First-principles data

When the SrZn2AlSi (100) surface (I4mm) (6.4-Å-thick slab) is calculated with SG4 (remark: doubtful), the D(E) averaged from about 0.2 eV below to about 0.2 eV above EF is 0.458 states/eV per atom.